Simulation summary

compound & space group & theory & shear modulus [GPa] & Young's modulus [GPa] \\
\hline
InZn2CuSe4 & I-42m, #121 & r²SCAN+rVV10 & 26 & 69 \\